DFT results

Task: estimate the r2SCAN result for orthorhombic Ca5P4 [Cmce, #64].
Answer: K/G 1.60, compressional wave velocity 6.30 km/s, shear-wave speed cs 3.68 km/s, mean sound velocity vm 4.08 km/s, Debye characteristic temperature 425 K and lower limit of lattice thermal conductivity 0.93 W/m·K

Q: What does r2SCAN give for hexagonal La3Mg3Ir2Pt [P-62m, #189]?
A: The Vzz(La) is -1.45 ×10²¹ V/m², the absolute value of eQV_zz/h at the lanthanum nucleus is 7.20 MHz, the frequency of the uppermost La NQR line is 1.53 MHz, the Vzz(Mg) is 0.74 ×10²¹ V/m² and the EFG asymmetry (Mg) is 0.63.

Q: What does r2SCAN give for cubic Y2(CO3)3 [I2_13, #199]?
A: The static relative permittivity is 7.

Task: estimate the HSE06 result for rhombohedral NaDyS2 [R-3m, #166] (remark: 4f levels left out).
Answer: theoretical VBM–CBM gap 3.2 eV

Q: What does r2SCAN give for Ti3NiAl2N [Fd-3m]?
A: The magnetization M is 0.0 μB/atom.

Task: estimate the rVV10 result for α-WC.
Answer: longitudinal velocity of sound 6.95 km/s, shear sound velocity 4.23 km/s and Debye characteristic temperature 628 K
Measurements on it find a longitudinal speed of sound of 6.89 km/s (ultrasonic), a transverse speed of sound of 3980 m/s and a Debye temperature of 621 K (calorimetric, per gram-atom basis, average or preferred value, low-temperature heat capacity).

Task: estimate the r2SCAN result for CeHf3O8 [P1].
Answer: bulk modulus 211 GPa

Task: estimate the HSE06 + SOC result for rhombohedral Li2BaCd2Ge2 [R-3m, #166].
Answer: thermopower S (undoped, c direction, 300 K) -37 uV/K, thermopower S (undoped, c direction, 600 K) -67 uV/K and thermopower S (undoped, c direction, 900 K) -85 uV/K

Q: What does PBEsol give for hexagonal La4Al3 [P6/mmm, #191]?
A: The modulus of rigidity (G) is 27 GPa and the Young's modulus E is 68 GPa.

Task: estimate the r²SCAN + SOC result for trigonal InGeS3 [P-31m, #162].
Answer: undoped electrical conductivity over relaxation time along the a axis at 900 K 0.0011 ×10¹⁸ per Ω m s and undoped conductivity σ along lattice vector c divided by scattering time τ at 900 K 0.00096 ×10¹⁸ per Ω m s

Q: What does r2SCAN give for monoclinic Cs2Sc12Ge3S12 [C2/m, #12]?
A: The modulus of rigidity (G) is 36 GPa and the Young's modulus E is 90 GPa.

Task: estimate the r2SCAN result for the 121Sb Mössbauer spectrum of La2Pt4AgSb3 [P-4m2].
Answer: mean isomer shift δ with respect to InSb 2.04 mm/s

Q: What does r2SCAN give for rhombohedral Hf2CrMn3 [R-3m, #166] (remark: doubtful)?
A: The lattice parameter a is 5.190 Å and the unit-cell edge length c is 11.98 Å.

Task: estimate the r2SCAN result for tetragonal Hf2Pd9Au [P4/mmm, #123].
Answer: theoretical VBM–CBM gap 0.0 eV

Task: estimate the r2SCAN result for the eta-Hf3N2 (01-18) surface.
Answer: E_vac − EF 2.8 eV

Task: estimate the r2SCAN result for orthorhombic NiPt3Al2 [Cmmm, #65].
Answer: CIE L* 83, a* coordinate in CIELAB color space -3, CIELAB b* (+ yellow, − blue) 6 and CIELAB chroma 7